[r²SCAN] Ti2AlN in P63/mmc: volume of the conventional unit cell = 104.5 Å³, number of formula units Z = 2
[r²SCAN] C15 ZrV₂: unit-cell volume = 415.2 Å³, number of atoms in the cell = 24
[HSEsol] KLaS2 in R-3m: unit-cell volume (hexagonal axes) = 339.4 Å³, number of formula units Z = 3
[r2SCAN+SOC] NaAg₂GaCl₆ in R3, rhombohedral: cell volume V (hexagonal axes) = 683.3 Å³, number of formula units Z = 3
[r²SCAN] Na₃Li₄SrAg₂Mg₂Te₈ in Pm, monoclinic: conventional cell volume (Z = 1) = 577.6 Å³, volume per atom = 28.88 Å³
[r2SCAN+SOC] Nb₁₀Ge₇ in P3̄1m, trigonal: volume of the conventional unit cell (17 atoms) = 284.5 Å³
[MACE-MPA-0+D3(BJ) (machine-learned potential)] CuAgSe₄O₁₀ in P1̄, triclinic: unit cell volume = 240.1 Å³, number of formula units Z = 1
[r²SCAN] Fe₃CoNi₆ in P2₁/m, monoclinic: cell volume = 218.5 Å³, number of atoms in the cell = 20
[PET-OMAD-S (machine-learned potential)] Ag₂CdSiSTe₃ in Cm, monoclinic: cell volume V (Z = 2) = 449.2 Å³, volume per atom = 28.07 Å³
[PBEsol] Co2ZrSi2 in I4/mmm: volume of the unit cell (10 atoms) = 131.4 Å³
[LDA] MoRuCo in P63/mmc: unit cell volume (6 atoms) = 75.22 Å³, volume per atom = 12.54 Å³
[r²SCAN] Ta₂WC₃ in R3̄m, rhombohedral: unit-cell volume (hexagonal axes) = 199.8 Å³, number of formula units Z = 3